DFT results

Q: What does r²SCANh give for In15ScCa8O32 (space group #166)?
A: The formation energy is -2.34 eV atom⁻¹.

Q: What does DFT (PBEsol) give for substitutional Li on the Pb site (Li_Pb) (site 1 of 3) in Sn2CdPb3Se6 (space group #1) (1-in-6 replacement)?
A: The computed maximum gap around the Fermi energy is 0.265 eV and the computed HOMO-LUMO gap is 0.000 eV.